Ga3PAsSb in P3m1
functional: MACE-MPA-0 (machine-learned potential)
volume of the conventional unit cell (Z = 1): 147.6 Å³

iron(II) oxide (FeO) in P42/mmc
functional: r2SCANh
cell volume (Z = 2): 47.56 Å³

α-quartz beryllium fluoride
functional: rev-vdW-DF2
cell volume (9 atoms): 100.2 Å³

wurtzite indium nitride in P63mc
functional: SevenNet-l3i5 (machine-learned potential)
cell volume (4 atoms): 64.45 Å³

CuCo4AlSe8 in F-43m
functional: PBE
volume of the unit cell: 1042 Å³
number of formula units Z: 4
volume per atom: 18.60 Å³

alpha-germanium telluride in R3m
functional: vdW-DF3-opt2
volume of the unit cell (hexagonal axes, Z = 3): 164.4 Å³

CrAl2 in P6/mmm
functional: LDA
unit-cell volume (3 atoms): 39.42 Å³

Pb3SnS3Se in R3m
functional: optB88-vdW
volume of the unit cell (hexagonal axes): 648.4 Å³
number of atoms in the cell: 24

Hf2ZrTiO8 in R3m
functional: PBEsol
unit cell volume (hexagonal axes): 369.7 Å³
number of formula units Z: 3
volume per atom: 10.27 Å³

Sr3Sn5 in Cmcm
functional: r²SCAN
conventional cell volume: 1017 Å³
number of formula units Z: 4

Pu2O2S in P-3m1
functional: r²SCAN
cell volume V: 90.10 Å³
number of atoms in the cell: 5
volume per atom: 18.02 Å³

Zr3Mn3Bi2 in R32
functional: SevenNet-0 (machine-learned potential)
unit-cell volume (hexagonal axes, Z = 3): 472.4 Å³

InAl7N5As3 in Pm
functional: HSEsol
unit-cell volume (16 atoms): 233.8 Å³

ScIrAl2 in Cmcm
functional: r²SCAN
volume of the conventional unit cell: 275.7 Å³
number of formula units Z: 4
volume per atom: 17.23 Å³

GeSc4Te7 in P-3m1
functional: rev-vdW-DF2
volume of the conventional unit cell (Z = 1): 350.0 Å³

Li3GdI3Br3 in R3
functional: r2SCAN+rVV10
volume of the conventional unit cell (hexagonal axes, Z = 3): 873.9 Å³